First-principles data

- ReMoS2Se2 (P-6m2): r2SCAN+D3(BJ) unit cell volume 116.6 Å³, number of atoms in the cell 6, volume per atom 19.44 Å³
- 2H delafossite InCuO2: LDA unit cell volume (8 atoms) 105.1 Å³
- CuBa5C2O2 (C2/m): r2SCAN unit cell volume 3190 Å³, number of formula units Z 12
- Re3RuNi2O11F (Pmma): r2SCAN unit cell volume (36 atoms) 386.3 Å³
- NbHfO4 (C2/m): PET-OMat-S (machine-learned potential) unit cell volume 341.2 Å³, number of atoms in the cell 24, volume per atom 14.22 Å³
- MnMgSeS (P4/nmm): r2SCAN unit cell volume 151.0 Å³, number of atoms in the cell 8, volume per atom 18.87 Å³
- ZrLaO2 (P-3m1): r2SCAN unit cell volume 133.9 Å³, number of formula units Z 2
- BaS2 (C2/c): r2SCAN unit cell volume (Z = 4) 357.7 Å³, volume per atom 29.81 Å³
- PbCd8 (I4/mmm): SevenNet-l3i5 (machine-learned potential) unit cell volume (Z = 2) 438.2 Å³
- CdBi7Ge8Te20 (P3m1): r2SCAN+D4 unit cell volume 1113 Å³, number of atoms in the cell 36
- CuCNSe (R3m): WC unit cell volume (hexagonal axes, 12 atoms) 238.9 Å³, volume per atom 19.91 Å³
- AsSeCl (P21/m): MACE-MPA-0+D3(BJ) (machine-learned potential) unit cell volume (Z = 2) 152.5 Å³, volume per atom 25.42 Å³